Simulation summary

Task: estimate the DFT-PBEsol result for LiMgYAg (#25) (2 + 2 superlattice).
Answer: ΔE_f -0.1 eV/atom

Q: What does MACE-MPA-0 (machine-learned potential) give for SbInO3 (#8)?
A: The ΔE_f is -1.5 eV/atom.

Task: estimate the DFT-PBEsol result for Ba2MnO4 (#139).
Answer: ΔE_f -2.5 eV/atom

Task: estimate the mBEEF result for Mo2SSeTe2 (#12) (remark: doubtful: it includes the strain energy of another functional's geometry).
Answer: ΔE_f -0.5 eV/atom

Q: What does r2SCAN+rVV10 give for Mg2BiI (P3m1)?
A: The ΔE_f is -0.6 eV/atom.

Task: estimate the BEEF-vdW result for ZnGa2O4 spinel.
Answer: ΔE_f -1.7 eV/atom

Q: What does DFT-r2SCAN give for InTiSe2 (#187)?
A: The ΔE_f is -0.9 eV/atom.

Task: estimate the DFT-r2SCAN result for ZrIr2Zn (Fm-3m).
Answer: ΔE_f -0.7 eV/atom

Q: What does DFT-r2SCAN give for FeRh5Zn4 (#123)?
A: The ΔE_f is -0.4 eV/atom.

Q: What does PET-OMat-S (machine-learned potential) give for CuCo3Pt2 (#10)?
A: The ΔE_f is 0.0 eV/atom.

Q: What does DFT-r2SCAN give for Mg8Ni4B (#227)?
A: The ΔE_f is -0.2 eV/atom.

Q: What does DFT-r2SCAN give for SbGaS2Se (Cmc21) (remark: doubtful: it includes the strain energy of another functional's geometry)?
A: The ΔE_f is -0.5 eV/atom.

Q: What does DFT-r2SCAN give for Na2Nb2Si3O12 (#15)?
A: The ΔE_f is -2.9 eV/atom.

Task: estimate the r2SCAN+rVV10 result for Ba2Y3S6 (#12).
Answer: ΔE_f -2.4 eV/atom

Task: estimate the DFT-r2SCAN result for Y3Au2In (#123).
Answer: ΔE_f -0.8 eV/atom

Q: What does DFT-r2SCAN give for RbSbO2 (#15)?
A: The ΔE_f is -1.6 eV/atom.

Q: What does DFT-r2SCAN give for Sr2Ca2Ni3C5 (C2/m)?
A: The ΔE_f is -0.2 eV/atom.

Q: What does DFT-r2SCAN give for SrSiO3 (#166)?
A: The ΔE_f is -3.1 eV/atom.
When SrSiO3 (C2/c) is measured, the formation enthalpy is -1633.9 kJ/mol, or -3.3868 eV/atom (298 K).

Task: estimate the r2SCAN+rVV10 result for Ra2PoF2 (#139).
Answer: ΔE_f -3.2 eV/atom

Q: What does r2SCAN+U+rVV10 give for Na2MnBr2Cl2 (#65)?
A: The ΔE_f is -1.7 eV/atom.

Q: What does optB88-vdW give for Pd8Au2AlIn (P-1) (remark: doubtful: it includes the strain energy of another functional's geometry)?
A: The ΔE_f is -0.4 eV/atom.

Q: What does DFT-PBEsol give for BaSrIn2N2 (#74)?
A: The ΔE_f is -0.5 eV/atom.

Q: What does r2SCAN+rVV10 give for Pb5MnS6 (C2/m)?
A: The ΔE_f is -0.7 eV/atom.

Q: What does r2SCAN+rVV10 give for Ca2AsCl (#15)?
A: The ΔE_f is -2.0 eV/atom.